First-principles data

LaFeSb2 (P4/nmm) by GGA-PBE → magnetic moment per atom 0.00 μ_B/atom
RbBaAlF6 (F-43m) by HSE → magnetic moment per atom 0.00 μ_B/atom
Ba2SiS4 (P21/m) by r2SCANh → magnetic moment per atom 0.00 μ_B/atom
ScNbTc4 (F-43m) by r²SCAN → magnetic moment per atom 0.00 μ_B/atom
ZnBe2N2 (I4/mmm) by r²SCAN → magnetic moment per atom 0.00 μ_B/atom
LaRh (Pm-3m) by r2SCAN+rVV10 → magnetic moment per atom 0.00 μ_B/atom
ThIrSn (P-62m) by r²SCAN → magnetic moment per atom 0.00 μ_B/atom
Y4Fe3IrSi4 (P-4m2) by r²SCAN → magnetic moment per atom 0.00 μ_B/atom
Cs2RbCdI5 (I4/mcm) by r2SCAN+rVV10 → magnetic moment per atom 0.00 μ_B/atom
TiVO3 (Pnma) by GGA-PBE → magnetic moment per atom 0.00 μ_B/atom
PbSnS3 (P21/m) by r²SCAN → magnetic moment per atom 0.00 μ_B/atom
β-copper monoiodide (P-3m1) by r²SCAN → magnetic moment per atom 0.00 μ_B/atom
Li11Ni5O16 (Cm) by r2SCAN+U (remark: the magnetic order is undecided) → magnetic moment per atom 0.00 μ_B/atom
FeAl3O6 (R32) by r2SCAN+U → magnetic moment per atom 0.00 μ_B/atom
ZnIr2Te4 (Fd-3m) by r²SCAN → magnetic moment per atom 0.00 μ_B/atom
CoReCl6 (P312) by r2SCAN+U+rVV10 → magnetic moment per atom 0.00 μ_B/atom